{"formula": "body-centered cubic Na(110)/orthorhombic YAlO₃(100) interface", "xc": "r2SCAN+rVV10", "shortest interfacial contact distance [Å]": 2.34, "interface dipole [eV]": 0.07}
{"formula": "B3 BeTe(100)/cubic AlAs(100) interface, coincidence cell 2", "xc": "r2SCAN+rVV10", "shortest interfacial contact distance [Å]": 2.24}
{"formula": "R-3m Sb(0001) on Cm AlGa3N4(010) [wurtzite (11-20)]", "xc": "r2SCAN+rVV10", "shortest interfacial contact distance [Å]": 2.26, "interface dipole [eV]": -0.392}
{"formula": "Cmce Ga(001) on Pmc21 AlGaN2(100) [wurtzite (11-20)]", "xc": "r2SCAN+rVV10", "shortest interfacial contact distance [Å]": 1.96, "interface dipole [eV]": -0.168}
{"formula": "I4/mmm HfH2(101) on C2/c Nb2O5(001)", "xc": "r2SCAN+rVV10", "shortest interfacial contact distance [Å]": 2.03, "interface dipole [eV]": -1.26}
{"formula": "Pm-3n Nb3Pt(110) on P3121 GeO2(10-11)", "xc": "r2SCAN+rVV10", "shortest interfacial contact distance [Å]": 2.07}
{"formula": "F-43m CdS(100) on P-4m2 AlGaAs2(001) [zincblende (100)], fit 4", "xc": "r2SCAN+rVV10", "shortest interfacial contact distance [Å]": 2.35}
{"formula": "cubic LaCd(110)/hexagonal K₃Sb(101̄0) interface", "xc": "r2SCAN+rVV10", "shortest interfacial contact distance [Å]": 3.22, "interface dipole [eV]": 2.01}
{"formula": "cubic RbF(100)/orthorhombic Bi₂SiO₅(100) interface", "xc": "r2SCAN+rVV10", "shortest interfacial contact distance [Å]": 2.28, "interface dipole [eV]": -2.95}
{"formula": "Fm-3m VN(100) on R-3m CdCN2(01-12)", "xc": "r2SCAN+rVV10", "shortest interfacial contact distance [Å]": 2.22, "interface dipole [eV]": 0.0466}
{"formula": "orthorhombic CaAg(010)/hexagonal MoS₂(0001) interface", "xc": "r2SCAN+rVV10", "shortest interfacial contact distance [Å]": 2.71, "interface dipole [eV]": -2.09}
{"formula": "body-centered cubic Nb(111)/hexagonal MnTe(0001) interface", "xc": "r2SCAN+rVV10", "shortest interfacial contact distance [Å]": 2.75, "interface dipole [eV]": -1.49}
{"formula": "tetragonal NbP(001)/hexagonal LiO(101̄2) interface", "xc": "r2SCAN+rVV10", "shortest interfacial contact distance [Å]": 1.86}
{"formula": "hexagonal LiPd(101̄1)/cubic LaAlO₃(110) interface", "xc": "r2SCAN+rVV10", "shortest interfacial contact distance [Å]": 1.91, "interface dipole [eV]": 0.265}
{"formula": "cubic NiAl(110)/orthorhombic ZnGeN₂(010) interface", "xc": "r2SCAN+rVV10", "shortest interfacial contact distance [Å]": 1.88, "interface dipole [eV]": -0.11}
{"formula": "I4/mmm WSi2(101) on Cm B4C(010)", "xc": "r2SCAN+rVV10", "shortest interfacial contact distance [Å]": 1.87}
{"formula": "hexagonal Ru₂B₃(101̄1)/orthorhombic SiSe₂(010) interface", "xc": "r2SCAN+rVV10", "shortest interfacial contact distance [Å]": 2.41, "interface dipole [eV]": 0.42}
{"formula": "H-phase Ti₂AlN(0001)/orthorhombic KO(110) interface, coincidence cell 2", "xc": "r2SCAN+rVV10", "shortest interfacial contact distance [Å]": 1.87, "interface dipole [eV]": 2.79}
{"formula": "CsCl-type TbMg(100)/tetragonal AgAlS₂(101) interface", "xc": "r2SCAN+rVV10", "shortest interfacial contact distance [Å]": 2.53, "interface dipole [eV]": -1.27}
{"formula": "P21 HfZrO4(001) [ferroelectric hafnia (100)] on P41212 SiO2(001)", "xc": "r2SCAN+rVV10", "shortest interfacial contact distance [Å]": 1.63, "interface dipole [eV]": -0.437}
{"formula": "tetragonal NbP(001)/TiSi₂(010) [Cmcm] interface", "xc": "r2SCAN+rVV10", "shortest interfacial contact distance [Å]": 2.53}
{"formula": "B1 LaBi(100)/tetragonal AlInP₂(112) [zincblende (110)] interface", "xc": "r2SCAN+rVV10", "shortest interfacial contact distance [Å]": 2.65, "interface dipole [eV]": -0.79}
{"formula": "orthorhombic TiSi(001)/cubic MgSe₂(110) interface", "xc": "r2SCAN+rVV10", "shortest interfacial contact distance [Å]": 2.35, "interface dipole [eV]": -0.628}
{"formula": "4H SiC(0001)A/trigonal CaMg₂N₂(0001) interface", "xc": "r2SCAN+rVV10", "shortest interfacial contact distance [Å]": 1.83}
{"formula": "tetragonal Pd₄S(001)/tetragonal ZnGa₂S₄(100) interface", "xc": "r2SCAN+rVV10", "shortest interfacial contact distance [Å]": 2.32, "interface dipole [eV]": -1.16}
{"formula": "orthorhombic Y₄C₅(010)/orthorhombic Ca₂SiO₄(100) interface", "xc": "r2SCAN+rVV10", "shortest interfacial contact distance [Å]": 2.30, "interface dipole [eV]": 3.05}
{"formula": "body-centered cubic Mo(110)/cuprite Cu₂O(110) interface", "xc": "r2SCAN+rVV10", "shortest interfacial contact distance [Å]": 1.99}
{"formula": "3C-Ag(100)/cubic SnTe(100) interface, coincidence cell 3", "xc": "r2SCAN+rVV10", "shortest interfacial contact distance [Å]": 2.80, "interface dipole [eV]": 0.110}
{"formula": "CrB-type TaB(001)/cubic CaO(100) interface", "xc": "r2SCAN+rVV10", "shortest interfacial contact distance [Å]": 1.98, "interface dipole [eV]": 2.71}
{"formula": "fcc Ni(111)/rhombohedral B(101̄1) interface", "xc": "r2SCAN+rVV10", "shortest interfacial contact distance [Å]": 2.00}
{"formula": "SiO₂(100) [P4₁2₁2]/rhombohedral double perovskite Ba₂BiSbO₆(112̄0) interface", "xc": "r2SCAN+rVV10", "shortest interfacial contact distance [Å]": 1.61}
{"formula": "P-4m2 InGaP2(100) [zincblende (110)] on Ima2 Sr2In2O5(100)", "xc": "r2SCAN+rVV10", "shortest interfacial contact distance [Å]": 2.07}